DFT results

With r2SCAN+U, we obtain for cubic Ni4Li3KF12 [Im-3, #204] a hull distance of 26 meV per atom and a calculated density of 4.05 g/cc.

Calculations on tetragonal FeCu4La4BaO13 [P4/m, #83] with r2SCAN+rVV10 yield a maximum local magnetic moment of 3.65 μ_B, a net magnetization of 0.00 T, an abs((N_↑ − N_↓)/(N_↑ + N_↓)) at E_F of 0.00 % and a min(E_non-FM) − E_FM of -101 meV per magnetic atom.

Calculations on tetragonal ZnPtMg2Sr [I4mm, #107] with r2SCAN meta-GGA yield a product of resistivity and electron mean free path along the least favourable axis of 16.3 ×10⁻¹⁶ Ω m².

Calculations on monoclinic GeSiS3 [P2_1, #4] with r2SCAN+rVV10 yield a calculated density of 2.72 g/cc and a cohesive energy E_c of 4.13 eV per atom.

With r2SCAN+rVV10, we obtain for the trigonal Sc2CI2(0001) surface [P-3c1, #165] a surface ionization potential of 4.9 eV.

Calculations on MgCdS2 [P-4m2] with HSE06 hybrid DFT yield a theoretical energy gap of 3.0 eV.

Calculations on tetragonal W2LiO6 [P4_2/mnm, #136] with r2SCAN meta-GGA yield a heat of formation of -2.3 eV per atom.

With r2SCAN+rVV10 with HSE06 band edges, we obtain for hexagonal ZnO(11-20) covered by tetragonal TiAl3(112) (remark: this method failed a lab check: a barrier's change between two metals on one substrate) a Schottky barrier height for electrons of -0.10 eV and a Schottky barrier height for holes of 2.62 eV.

Calculations on tetragonal SnHgAg2Te4 [I-42m, #121] with r2SCAN+rVV10 yield an electric field gradient (EFG) V_zz at silver nuclei of -1.59 ×10²¹ V/m², an EFG asymmetry (Ag) of 0.00, an electric field gradient (EFG) V_zz at tin nuclei of 0.11 ×10²¹ V/m², an EFG asymmetry (Sn) of 0.00, an electric field gradient (EFG) V_zz at tellurium nuclei of 39.6 ×10²¹ V/m² and an EFG asymmetry (Te) of 0.72.

Calculations on tetragonal Zn4Pd2Sr [P4_2/mnm, #136] with r2SCAN meta-GGA yield an ε_2^inter(3 eV) of 11 and an ε_2^inter(5 eV) of 4.8.

Calculations on the sulfur vacancy (V_S) in monoclinic IrSiS [P2_1/c, #14] (in the growth that favours it most) with r2SCAN with HSE06 band edges yield an E_form at the VBM (q = 0) of 2.93 eV, an E_form at the VBM (q = -1) of 4.51 eV and an E_form at the VBM (q = -2) of 5.81 eV.

Calculations on rhombohedral Pb2PoI2 [R-3m, #166] with r2SCAN shifted to the HSE06 gap with spin–orbit coupling yield a RI (long-wavelength limit) of 3.79, an optical permittivity ε_opt of 14.3, an index of refraction n for 589 nm light of 4.30, a long-wavelength birefringence of 0.500, a birefringence at a wavelength of 589 nm of 1.104 and a photon energy hν at the 1 per micron onset of direct absorption of 0.66 eV.